Simulation summary

With r2SCAN+rVV10 with HSE06 band edges, we obtain for the LiBr(100) (Fm3̄m)/CuInS₂(110) (I4̄2d) interface, lattice match 2 a VBO (LiBr − CuInS₂) of -1.78 eV and a CBO (LiBr − CuInS₂) of 3.17 eV.
With r2SCAN, we obtain for Ca₈ZnGa₂ intermetallic in C2/m, monoclinic a K_0 of 26 GPa.